DFT results

Rb2NiPt2S4 (space group Fmmm, no. 69)
functional: r²SCAN+rVV10
per-atom electron population of the occupied Rb(4p) states: 6.0
VBM-referenced center of mass of the occupied Rb 4p partial DOS: -11.56 eV
per-atom electron population of the occupied Ni(3d) states: 8.7
VBM-referenced center of mass of the occupied Ni 3d partial DOS: -1.55 eV
per-atom electron population of the occupied Pt(5d) states: 8.7
VBM-referenced center of mass of the occupied Pt 5d partial DOS: -3.10 eV

F-43m AlSb(110) on P-4m2 InGaSb2(112) [zincblende (110)]
functional: HSE
remark: not checked against measurements
valence-band edge of AlSb above that of InGaSb2: -0.57 eV
conduction-band edge of AlSb above that of InGaSb2: 0.87 eV

SbNS2Cl6 (space group Immm)
functional: r²SCAN+rVV10
energy above the convex hull: 72 meV/atom
cohesive energy Ec: 2.70 eV per atom
density ρ: 2.72 g cm⁻³
ΔEf with SOC: -0.531 eV per atom

amorphous Si–Te (47 at.% Si and 53 at.% Te)
functional: r²SCAN with HSE06's shift
remark: a learned potential made the glass
refractive index at 1550 nm: 3.093

SmCu4Al8 (space group I4/mmm, no. 139)
functional: r²SCAN
⟨V_Bader⟩(Sm): 18.5 Å³
⟨V_Bader⟩(Cu): 18.3 Å³
⟨V_Bader⟩(Al): 13.1 Å³

Ag2CdGeTe3Se (space group Cm, no. 8)
functional: GGA-PBEsol
polycrystalline shear wave velocity: 1.535 km/s
Debye temperature ΘD from the average sound velocity: 166.1 K

Ba3Co(CN)3 (space group P63/m, no. 176)
functional: r²SCAN+SOC
remark: The undoped crystal's own electrons and holes change the coefficient by 10 μV/K or more up to 10¹⁸ per cm³ at 600 K and up to 10¹⁹ at 900 K, and the second set's often at heavier doping and lower temperature too. Those values hang on the gap, and on giving electrons and holes the same relaxation time. r2SCAN usually makes a gap too narrow. HSE06 gives these bands a gap of 1.18 eV
Seebeck coefficient α at 600 K without doping: -125 uV/K
Seebeck coefficient α at 900 K without doping: -68 uV/K

Ca2In3Cu2 (space group C2/m, no. 12), constrained to the Ca2Mg3Cu2 lattice
functional: r²SCAN
density of states within about 0.2 eV of the Fermi energy: 0.453 states/eV per atom

(001) Zr3GeN surface (space group Cmcm, no. 63), ZrGe termination above Zr and, on the other side, Zr termination above N
functional: r²SCAN
mean surface energy γ: 2.18 J m⁻²
average tensile surface stress (τ11 + τ22)/2: 2.7 N/m

AgSc(SeO4)2 (space group R-3, no. 148)
functional: r²SCAN
avg. Bader charge (Ag): 0.78 e
avg. Bader charge (Sc): 2.21 e
avg. Bader charge (Se): 3.00 e
avg. Bader charge (O): -1.12 e

HfZrTiTeS5 (space group P1, no. 1)
functional: HISS
computed electronic band gap: 1.3 eV

CsKNaLiTe2 (space group Pmm2, no. 25)
functional: PET-OMAD-S+D3(BJ) (machine-learned potential)
atomic volume: 32 Å3/atom